Calculated properties

orthorhombic Ce2 Rb1 S6 [Immm] by r2SCAN+rVV10 => magnetic moment per atom 0.11 Bohr magnetons per atom
triclinic Bi25 Ga1 O39 [P1], V(O) center, Wyckoff site 1a, x = 0.97, y = 0.59, z = 0.1 by r2SCAN with HSE06 band edges (remark: further charges may be stable) => no-phonon line energy for hole trapping by the defect in charge state 0 2.30 eV, structural relaxation energy after a defect of charge 0 captures a hole 0.87 eV, average phonon energy for hole capture in charge state 0 43 meV, lower bound on the HR factor for hole capture at charge 0 20.4, classical barrier for nonradiative hole capture in charge state 0 0.58 eV, luminescence band maximum for radiative capture of a hole by the defect with charge 0 1.43 eV
hexagonal C2 Hf4 S1 Si1 [P-6m2] by rSCAN => DOS near E_F (about ±0.2 eV) 0.340 states/eV per atom
monoclinic Co2 Ge1 Sn1 Zn2 [Cm], 2/2 superlattice by rMS-RPBEl => DOS near E_F (about ±0.4 eV) 0.578 states/eV per atom
tetragonal Al2 B2 Os1 [P4/mbm] by HSE06 => elastic stiffness coefficient c33 459.5 GPa, elastic stiffness coefficient c44 65.93 GPa, Poisson's ratio (Hill) 0.272, speed of sound (longitudinal, polycrystalline) 7.026 km s⁻¹, transverse acoustic velocity v_T in polycrystalline form 3.932 km s⁻¹, Debye temperature derived from elastic moduli 598.3 K
hexagonal ordered Sn0.25Si0.75 [P-6m2] by PET-OMat-S (machine-learned potential) => mean phonon thermal conductivity κ_ph at a temperature of 300 K 32.14 W m-1 K-1, lattice thermal conductivity perpendicular to the c axis at 300 K 38.58 W m-1 K-1, c-axis κ_lat at 300 K 19.27 W m-1 K-1, average lattice thermal conductivity of the isotopically pure crystal at 300 K 34.84 W m-1 K-1
triclinic C11H11FN2OS [P-1] by r2SCAN+rVV10 => hole effective mass at 16° from the b axis 14 m_e, hole effective mass at 20° from the normal to the bc plane 36 m_e
Na2CuSi4O10 [P-1] by r2SCAN+U => formation energy relative to the convex hull 2 meV per atom, mass density 2.97 g/cm³ [experiment: density 2.9 g/cm³ (litidionite type, triclinic, single crystal)]
Ti6AuIn [Pm-3] by r²SCAN => magnetic moment per atom 0.00 Bohr magnetons per atom
monoclinic Li3 S6 Tb2 Y1 [C2/m] by r²SCAN => electron DOS mass m_de 1.2 m_e, CB effective density of states at 300 K 3.3e+19 cm⁻³, energy separation between the two lowest conduction bands 0.62 eV, hole mass 0.96 m_e, m_h* (DOS) 2.7 m_e, 300 K effective density of valence-band states N_V 1.1e+20 cm⁻³
non-crystalline silicon-hydrogen (88 at.% Si and 12 at.% H, mass density 2.099 g cm⁻³) by r2SCAN+rVV10 (remark: a learned potential made the glass; this method failed its lab check; its conductivities tend to be low) => thermal conductivity (Allen-Feldman, 600 K) 0.693 W m-1 K-1
hexagonal Ga5 Rh1 Zr3 [P-62m] by r²SCAN => volume 17.2 Å³/atom
wurtzite ZnO, O diffusion via vacancies, q = +2 by RPA+ on r2SCAN's orbitals (remark: not checked against measurements) => barrier height for a single migration step of 3.21 Å (shortest jump length) 1.63 eV
tetragonal Cl1 Cs2 I5 Sn1 [I4mm] by r2SCAN+rVV10 => volume 41.9 Å³/atom
Ag2HgSiTe3Se [Cm], Te vacancy, site 2a at 0.32 0 0.79 by r2SCAN+rVV10 with HSE06 band edges (remark: further charges may be stable) => ZPL (e⁻ capture at q = +2) 0.57 eV, d_FC (electron capture, initial charge state +2) 0.35 eV, ⟨ħω⟩ (e⁻ capture, initial q = +2) 7 meV, S (Huang–Rhys, lower bound) for e⁻ capture at q = +2 51.0, classical electron capture barrier ΔE_b (initial charge +2) 0.04 eV
BaFe4As12 [Im-3] by r²SCAN => magnetic moment per atom 0.00 Bohr magnetons per atom
monoclinic Mg3 Nb2 O8 [C2/m] by r²SCAN => electron effective mass m_e* at 15° from c 2.5 m_e, electron effective mass m_e* along the b direction 6.2 m_e, electron effective mass at 15° from the normal to the bc plane 7.7 m_e
Ni2PdGa [P4/mmm] by r²SCAN => ω_p 4.35 eV, rms electron group velocity at E_F 4.05 ×10⁵ m/s, ρ_0 × λ 12.0 ×10⁻¹⁶ Ω m², minimum plasma frequency 4.07 eV, maximum plasma frequency 4.48 eV, resistivity–mean free path product along the best axis 11.6 ×10⁻¹⁶ Ω m²
tetragonal Br4 K2 Pt1 [P4/mmm] by r²SCAN => r²SCAN bandgap excluding SOC 1.68 eV
tetragonal Ge1 Hg4 Mg7 S16 Zn4 [I-4] by r2SCANh => magnetic moment per atom 0.00 Bohr magnetons per atom
tetragonal In1 Pt9 Zn2 [P4/mmm] by r²SCAN => shear elastic modulus 71.8 GPa, modulus of elasticity in tension 195 GPa, Poisson ratio (ν) 0.36, mass density 18.2 g/cm³, K 230 GPa, universal anisotropy index A^U 0.62
cubic Rh1 Sb1 Ta6 [Pm-3], 1/1 superlattice by GGA-PBEsol => formation energy per atom -0.15 eV/atom
ZrTi2Te6 [P-31m] by HSE06 => calculated E_g 0.00 eV
monoclinic P2 Rb3 S8 Sm1 [P2_1] by r2SCAN and r2SCAN+rVV10 (remark: signs depend on the cell's orientation) => ionic Pockels coefficient r32 -0.43 pm/V, ionic Pockels coefficient r22 0.15 pm/V, ionic Pockels coefficient r52 0.04 pm/V, ionic Pockels coefficient r63 -0.04 pm/V, ionic Pockels coefficient r12 -0.05 pm/V, ionic Pockels coefficient r61 -0.05 pm/V
C17H13CuIN3S [P-1] by r2SCAN+rVV10 => S NQCC (absolute value) 32.0 MHz, highest ν_NQR(S) 16.2 MHz, principal component of the electric field gradient at the iodine site 19.9 ×10²¹ V/m², EFG asymmetry (I) 0.27, I NQCC (absolute value) 332 MHz, highest ν_NQR(I) 98.1 MHz
tetragonal Ac2 Pb1 S4 [I-42d] by r2SCAN+rVV10 => formation energy relative to the convex hull 0.0 meV per atom, E_coh 5.32 eV/atom, mass density 7.23 g/cm³, ΔE_f with SOC -1.982 eV/atom
monoclinic Ba2 Cu1 Zn2 [C2/m] by r²SCAN => unscreened free-electron (Drude) plasma energy 2.82 eV, unscreened plasma energy (minimum over polarisation directions) 2.31 eV, energy of the lowest plasmon mode 7.62 eV, negative of the ratio of the real to the imaginary part of the permittivity at 633 nm 1.1, absorptance averaged over the solar spectrum in the opaque limit 33 %, light transmittance τ_v of a 10 nm layer 45 %
monoclinic C32H16O6 [P2_1/c], under 1 GPa pressure by PET-OMAD-S+D3(BJ) (machine-learned potential) (remark: without LO-TO splitting) => ω_max(Γ) 3130 cm^-1
rhombohedral O6 Sc2 Ti1 V1 [R3] by r2SCAN+U shifted to the HSE06 gap => ordinary index n_o at 589 nm (E ⊥ c) 3.61, refractive index along the c axis at 589 nm 3.59
MgTiO3 (01-12) (R-3) on a Ga2O3 (01-12) (R-3c) substrate, lattice match 2 by r2SCAN+rVV10 with HSE06 band edges => valence band offset of MgTiO3 with respect to Ga2O3 -0.232 eV, conduction band offset of MgTiO3 with respect to Ga2O3 0.399 eV
tetragonal Al3 Ba1 Pt1 [I4mm] by r²SCAN => real part of the dielectric constant at a wavelength of 633 nm -11, imaginary part of the dielectric function at 633 nm 15
CoPt (101) (P4/mmm)/MgB4 (001) (Pnma) interface by r2SCAN+rVV10 => minimum distance across the interface d_min 2.13 Å, interfacial dipole shift 0.58 eV